Simulation summary

ScLuS2Br2 [Pmm2, orthorhombic] by r2SCAN+rVV10 -> average electron effective mass 1.70 m₀
InGeO3 [P-31m, trigonal] by GGA-PBEsol -> average electron effective mass 0.23 m₀